First-principles data

[rigid-ion Morse (force field)] Mg6SnO8 (space group Fm-3m): volume of the conventional unit cell = 637.8 Å³, number of formula units Z = 4
[MS2] rhombohedral KNbO3: cell volume V (hexagonal axes) = 194.2 Å³, number of atoms in the cell = 15
[rev-vdW-DF2] RbPb2Br5 (space group I4/mcm): unit cell volume = 1025 Å³, number of formula units Z = 4
[optB86b-vdW] BiICl2 (space group C2/m): volume of the unit cell = 563.0 Å³, number of formula units Z = 4
[r2SCAN] CuZnO2 (space group P-4m2): conventional cell volume (4 atoms) = 46.15 Å³, volume per atom = 11.54 Å³
[r2SCAN] Pt2Ag3 (space group R-3m): cell volume V (hexagonal axes, Z = 3) = 243.4 Å³
[r2SCAN+rVV10] NaTl2InF6 (space group Fm-3m): volume of the conventional unit cell = 632.0 Å³, number of atoms in the cell = 40, volume per atom = 15.80 Å³
[PBEsol] Cu3Au-type PdCu3: volume of the conventional unit cell = 48.87 Å³, number of atoms in the cell = 4
[r2SCAN] Sr2Ir3ZnSn4 (space group P-4m2): conventional cell volume (10 atoms) = 226.8 Å³, volume per atom = 22.68 Å³
[r2SCAN+rVV10] CdNi2Ga (space group P4/mmm): unit-cell volume (4 atoms) = 52.56 Å³, volume per atom = 13.14 Å³
[r2SCAN+rVV10] Tl2RuCl6 (space group I4/mmm): unit cell volume (18 atoms) = 451.6 Å³
[r2SCAN] HfTiMoNi (space group P4mm): unit cell volume (4 atoms) = 63.24 Å³, volume per atom = 15.81 Å³